Computed values

According to MACE-MPA-0 (machine-learned potential), TiW2 in Cmcm, no. 63 has a lowest zone-centre optic mode frequency (negative when imaginary) of 111.0 1/cm.
At the DFT (PBEsol) level, Mo2Ta2GeSi in P4mm, no. 99 shows a lowest zone-centre optic mode frequency (negative when imaginary) of 86.79 1/cm.